DFT results

According to r²SCAN, ZrGe (#62) (absolute temperature 300 K) (remark: metallic, and in good metals electrons carry most of the heat; the lattice part leaves out scattering by electrons, so may be too high) has an electronic thermal conductivity κ_e at room temperature estimated using the Wiedemann-Franz law of 27 W/m-K, a κ_lat (a axis) of 19 W/m-K, a b-axis lattice thermal conductivity of 22 W/m-K and a κ_lat (c axis) of 12 W/m-K.
At the r²SCAN level, Ga2Au2AgLa (#164) (remark: metallic, and in good metals electrons carry most of the heat) shows an electronic thermal conductivity κ_e at room temperature estimated using the Wiedemann-Franz law of 20 W/m-K, a B/G of 2.94, a longitudinal sound velocity v_L of 3.64 km/s, a transverse wave speed c_T of 1.76 km/s, a mean sound velocity v_m of 1.98 km/s, a characteristic Debye temperature Θ of 215 K and a minimum lattice thermal conductivity κ_min of 0.53 W/m-K.